Calculated properties

| formula | symmetry | system | method | remark | result |
|---|---|---|---|---|---|
| NbAgAu | P6_3/mmc, No. 194 | - | r²SCAN | - | density of states within about 0.2 eV of the Fermi level 0.256 states/eV per atom |
| TiSnTaSe6 | P3m1 | - | r²SCAN | - | density of states within about 0.2 eV of the Fermi level 0.329 states/eV per atom |
| Ni2CuSn | Fm-3m | - | r2SCAN+SOC | - | density of states within about 0.2 eV of the Fermi level 0.521 states/eV per atom; mean Fermi velocity 6.431 10⁵ m/s |
| TaW2 | Cmcm, No. 63 | - | PBEsol | - | density of states within about 0.2 eV of the Fermi level 0.406 states/eV per atom |
| hexagonal C40 TiSi2 | - | - | HLE17 | - | density of states within about 0.2 eV of the Fermi level 0.443 states/eV per atom |
| Ta4MoCr | P4/mmm | (110) surface, 8.9 Å film | HSE06 | - | density of states within about 0.2 eV of the Fermi level 0.606 states/eV per atom |
| Au4Si | I-42m, No. 121 | - | SOGGA | - | density of states within about 0.2 eV of the Fermi level 0.119 states/eV per atom; Drude plasma energy (mean over directions) 3.502 eV; Drude plasma energy (in the basal plane) 3.249 eV; Drude plasma energy (along c) 3.961 eV; resistivity times mean free path, ρλ (mean over directions) 36.20 10⁻¹⁶ Ω m²; resistivity times mean free path, ρλ (in the basal plane) 39.43 10⁻¹⁶ Ω m² |
| Ti2Cr | Cmcm | at 8 GPa | LDA (VWN) | - | density of states within about 0.2 eV of the Fermi level 1.369 states/eV per atom |
| MgGa2Si2 | I4/mmm, No. 139 | - | r²SCAN | - | density of states within about 0.2 eV of the Fermi level 0.309 states/eV per atom |
| Nb4VC5 | C2/m, No. 12 | - | r²SCAN | - | density of states within about 0.2 eV of the Fermi level 0.374 states/eV per atom |
| Zr2CSi | Pmn21 | (100) surface, 4.8 Å film | r²SCAN | - | density of states within about 0.2 eV of the Fermi level 0.658 states/eV per atom |
| MgPt2Al | P4/mmm | on the lattice of MgAu2Al | LDA | - | density of states within about 0.2 eV of the Fermi level 0.448 states/eV per atom; mean Fermi velocity 7.117 10⁵ m/s |
| AgCuAl4 | R-3m, No. 166 | - | r2SCAN+rVV10 | - | density of states within about 0.2 eV of the Fermi level 0.270 states/eV per atom |
| Zr2Nb2Ge3 | C2/m | - | HISS | - | density of states within about 0.2 eV of the Fermi level 0.322 states/eV per atom |
| VFeRhPt | Pmmm, No. 47 | +1% strain along the [001] axis, no transverse cell relaxation | r²SCAN | doubtful | density of states within about 0.2 eV of the Fermi level 0.513 states/eV per atom; mean Fermi velocity 3.891 10⁵ m/s; spin polarisation near the Fermi level -75.25 %; largest spin moment on one atom 3.172 μB; energy relative to the unstrained cell 1.361 meV/atom; uniaxial stress, positive in tension 3.027 GPa |
| TiNbCoSi2 | I-4m2, No. 119 | pressure: 2.5 GPa | LDA | - | density of states within about 0.2 eV of the Fermi level 1.062 states/eV per atom; spin polarisation near the Fermi level 6.63 %; largest spin moment on one atom 0.857 μB |
| VPd7 | I4/mmm, No. 139 | - | WC | doubtful: the average over energy may be far from the value at the Fermi level itself, and can even change the other way | density of states within about 0.2 eV of the Fermi level 1.007 states/eV per atom |
| Sn2NbTe2 | I4/mmm | - | r2SCAN+D3(BJ) | - | density of states within about 0.2 eV of the Fermi level 0.540 states/eV per atom; shear modulus (Hill average) 27.60 GPa; Young's modulus (Hill average) 69.23 GPa; elastic constant C11 125.9 GPa; elastic constant C12 35.96 GPa; elastic constant C13 18.27 GPa |
| Fe3Ir | P4/mmm, No. 123 | (001)-plane biaxial strain: +2.4% | LDA | - | density of states within about 0.2 eV of the Fermi level 0.957 states/eV per atom; mean Fermi velocity 2.904 10⁵ m/s; spin polarisation near the Fermi level -8.30 %; largest spin moment on one atom 2.603 μB |
| SrFe2Se6 | P-31m | at 1 GPa | MS0 | - | density of states within about 0.2 eV of the Fermi level 0.444 states/eV per atom; spin polarisation near the Fermi level -25.77 %; largest spin moment on one atom 1.787 μB |
| CuIn5 | P4/mmm, No. 123 | (100)-plane biaxial strain: -4.5% | PBEsol | - | density of states within about 0.2 eV of the Fermi level 0.408 states/eV per atom; mean in-plane stress, positive in tension -2.763 GPa |
| AlCoCuNi | Pmmm, No. 47 | - | LDA | - | density of states within about 0.2 eV of the Fermi level 0.825 states/eV per atom; mean Fermi velocity 2.337 10⁵ m/s; spin polarisation near the Fermi level -44.86 %; largest spin moment on one atom 0.590 μB |
| Mn3Al4 | I4/mmm, No. 139 | - | r²SCAN | - | density of states within about 0.2 eV of the Fermi level 0.437 states/eV per atom; spin polarisation near the Fermi level -24.45 %; largest spin moment on one atom 3.444 μB |
| CaRuC | P4/nmm, No. 129 | - | PBEsol | - | density of states within about 0.2 eV of the Fermi level 0.446 states/eV per atom; shear modulus (Hill average) 39.53 GPa; Young's modulus (Hill average) 96.18 GPa; elastic constant C11 169.4 GPa; elastic constant C12 55.49 GPa; elastic constant C13 16.20 GPa |
| Mo2SnS3Se3 | P3m1 | - | r2SCAN+rVV10 | - | density of states within about 0.2 eV of the Fermi level 0.273 states/eV per atom |
| HfMoSi | P-62m, No. 189 | - | LDA | - | density of states within about 0.2 eV of the Fermi level 1.027 states/eV per atom |
| CoNi2InSb | P-6m2 | +0.75% uniaxial strain along [1-100] | OFR2 | - | density of states within about 0.2 eV of the Fermi level 0.890 states/eV per atom |
| Mn4NiAl5 | P4/mmm, No. 123 | - | PBEsol | - | density of states within about 0.2 eV of the Fermi level 0.505 states/eV per atom; spin polarisation near the Fermi level -32.52 %; largest spin moment on one atom 2.222 μB; magnetocrystalline anisotropy (positive for an easy axis) 0.123 meV/atom; magnetocrystalline anisotropy per volume (positive for an easy axis) 1.580 MJ/m³; orbital moment of the most magnetic element 0.030 μB |
| SrMg2InSn | I4mm, No. 107 | applied [110]–[001] shear of +5.4% | WC | - | density of states within about 0.2 eV of the Fermi level 0.278 states/eV per atom |
| MoZn6 | Fm-3m, No. 225 | - | vdW-DF-cx | - | density of states within about 0.2 eV of the Fermi level 0.720 states/eV per atom |
| CrSn2 | P6_222, No. 180 | +1.5% biaxial (0001) strain at constant perpendicular cell length | HSE06 | - | density of states within about 0.2 eV of the Fermi level 0.446 states/eV per atom; spin polarisation near the Fermi level -9.57 %; largest spin moment on one atom 3.785 μB |
| TiNbMo3Al3 | Pmm2 | +3% shear strain between [100] and [001] | r²SCAN | - | density of states within about 0.2 eV of the Fermi level 0.621 states/eV per atom; energy relative to the unstrained cell 5.802 meV/atom; shear stress 3.922 GPa |